Simulation summary

r²SCAN predicts that IrP3O9 (space group P-1) (at 300 K) has a 50% thermal conductivity accumulation frequency of 48 1/cm and a 90% thermal conductivity accumulation frequency of 179 1/cm.
r²SCAN gives AgIrTeO6 (space group P-31c) (at 600 K) a 50% thermal conductivity accumulation frequency of 53 1/cm and a 90% thermal conductivity accumulation frequency of 154 1/cm.
r²SCAN predicts that Am2Ge2O7 (space group Fd-3m) (at 300 K) has a 50% thermal conductivity accumulation frequency of 55 1/cm and a 90% thermal conductivity accumulation frequency of 208 1/cm.
r²SCAN predicts that cuprite red copper oxide (at 300 K) has a 50% thermal conductivity accumulation frequency of 143 1/cm and a 90% thermal conductivity accumulation frequency of 311 1/cm.
r²SCAN gives Ba2ZnTeO6 (space group Fm-3m) (at 300 K) a 50% thermal conductivity accumulation frequency of 81 1/cm and a 90% thermal conductivity accumulation frequency of 373 1/cm.
r²SCAN gives barium zinc oxysulfide (space group Cmcm) (at 600 K) a 50% thermal conductivity accumulation frequency of 47 1/cm and a 90% thermal conductivity accumulation frequency of 181 1/cm.
r2SCAN+U gives PdCrF6 (space group P-1) (at 600 K) a 50% thermal conductivity accumulation frequency of 73 1/cm and a 90% thermal conductivity accumulation frequency of 186 1/cm.
r²SCAN predicts that MgHfN2 (space group Pnma) (at 600 K) has a 50% thermal conductivity accumulation frequency of 61 1/cm and a 90% thermal conductivity accumulation frequency of 141 1/cm.
r2SCAN+rVV10 predicts that Mn2VS6 (space group C2/m) (at 300 K) has a 50% thermal conductivity accumulation frequency of 38 1/cm and a 90% thermal conductivity accumulation frequency of 144 1/cm.
r²SCAN gives Na3Y(CO3)3 (space group Ama2) (at 300 K) a 50% thermal conductivity accumulation frequency of 51 1/cm.
r2SCAN+U gives NiIn2SnO6 (space group R3) (at 300 K) a 50% thermal conductivity accumulation frequency of 60 1/cm and a 90% thermal conductivity accumulation frequency of 149 1/cm.
r2SCAN+rVV10 predicts that chalcopyrite-ordered GaSb0.5As0.5 (at 600 K) has a 50% thermal conductivity accumulation frequency of 45 1/cm and a 90% thermal conductivity accumulation frequency of 109 1/cm.
r²SCAN predicts that paracelsian-type SrGa2Si2O8 (at 300 K) has a 50% thermal conductivity accumulation frequency of 45 1/cm and a 90% thermal conductivity accumulation frequency of 130 1/cm.
r2SCAN+U predicts that In2GaVO6 (space group R3) (at 600 K) has a 50% thermal conductivity accumulation frequency of 67 1/cm and a 90% thermal conductivity accumulation frequency of 162 1/cm.
r2SCAN+rVV10 gives VTe (space group P4/nmm) (at 600 K) a 50% thermal conductivity accumulation frequency of 47 1/cm and a 90% thermal conductivity accumulation frequency of 213 1/cm.
r²SCAN predicts that BaYF5 (space group C2/c) (at 300 K) has a 50% thermal conductivity accumulation frequency of 54 1/cm and a 90% thermal conductivity accumulation frequency of 193 1/cm.